First-principles data

Crystal & Space group & Case & Method & Remark & Result \\
\hline
Ta4BTe8 & Pbam & - & r2SCAN+rVV10 & - & percentage change in lattice constant a for a volume change of 1% 0.70; Δb/b (%) per 1% ΔV/V 0.13; percent c-axis strain at 1% volumetric strain 0.17 \\
rutile (titanium dioxide) & - & titanium-site sodium, in the growth environment that most promotes this defect & r2SCAN with HSE06 band edges & further charges may be stable & formation energy for EF in the middle of the band gap 1.92 eV \\